DFT results

Within r2SCAN meta-GGA, Mg2Cu3Si [P6_3/mmc, No. 194] is found to have a volume of the conventional unit cell (Z = 2) of 167.8 Å³.
CrWCl5F [P1, No. 1] was studied in DFT (PBEsol) (remark: not the ground state), where its volume of the conventional unit cell (8 atoms) equals 157.5 Å³.